Computed values

With r²SCAN, we obtain for SnLaCa₂O (P4/mmm) a single-crystal elastic constant C11 of 106 GPa, a single-crystal elastic constant C12 of 46.7 GPa, a single-crystal elastic constant C13 of 37.6 GPa, a single-crystal elastic constant C33 of 125 GPa, a single-crystal elastic constant C44 of 37.3 GPa and a single-crystal elastic constant C66 of 58.3 GPa. Calculations on SrAg2ZrCl8 (P-1) with r2SCAN+rVV10 yield a V_zz(Ag) of -7.69 ×10²¹ V/m², an EFG asymmetry parameter η at the Ag site of 0.56, a V_zz(Sr) of 6.65 ×10²¹ V/m², an EFG asymmetry parameter η at the Sr site of 0.86, an abs(C_Q) for Sr of 49.0 MHz and a maximum strontium nuclear quadrupole resonance (NQR) frequency of 7.65 MHz. Calculations on the (100) surface of VRh2 (Pnma) (10.3 Å film) with HSE yield a calculated band gap of 0.00 eV. With r²SCAN, we obtain for TiMn (Pm-3m) an optical dielectric constant (real part, 633 nm) of 4.3 and an imaginary dielectric function ε_2(633 nm) of 14. With r2SCAN+rVV10, we obtain for LaKFr₂Cl₆ (Fm-3m) a ⟨V_Bader⟩(Fr) of 48.5 Å³, a ⟨V_Bader⟩(K) of 18.9 Å³, a ⟨V_Bader⟩(La) of 20.1 Å³ and a ⟨V_Bader⟩(Cl) of 38.1 Å³. With r2SCAN+rVV10, we obtain for Sn4Se3S (Pm) a single-crystal elastic constant C46 of 0.0 GPa. Calculations on AlGa₃P₃As (R3m) with GGA-PBEsol yield a V/N of 20.8 Å³/atom. Calculations on Ba₂PtO₈H₈ (Pbca) with r²SCAN yield an energy above the hull (EAH) of 0.0 meV/atom, a cohesion energy of 4.20 eV/atom, a ρ_calc of 5.18 g/cm³ and a spin-orbit-corrected formation energy per atom of -1.513 eV/atom. With r²SCAN, we obtain for In₂SrAs₂O₇ (R32) a hole effective mass in the ab plane of 4.8 m0 and a m_h* along c of 3.1 m0. Calculations on InAuScLi (F-43m) with GGA-PBEsol yield a Hill shear modulus of 53.28 GPa, a VRH Young's modulus of 134.2 GPa, a second-order elastic constant C11 of 128.2 GPa, a second-order elastic constant C12 of 75.61 GPa and a second-order elastic constant C44 of 85.17 GPa. With r²SCAN, we obtain for CuAgF₆ (P312) (at T = 600 K) an a-axis lattice thermal conductivity of a single 100 nm grain of 2.6 W/(m·K), a κ_L along b in a single 100 nm grain of 2.6 W/(m·K) and a lattice contribution to the thermal conductivity along c within one grain of size 100 nm of 4.9 W/(m·K). Calculations on Li₂Cs₃F₆ (I4/mmm) with r²SCAN yield a plasma frequency ω_p of 1.35 eV, a √⟨v_F²⟩ of 1.82 ×10⁵ m/s, a product of electrical resistivity ρ and carrier mean free path λ of 50.7 ×10⁻¹⁶ Ω m², a lowest free-carrier plasma energy of 0.07 eV, a largest principal plasma frequency of 1.65 eV and an electrical resistivity times electron mean free path (ρ·λ) for transport along the best axis of 33.9 ×10⁻¹⁶ Ω m².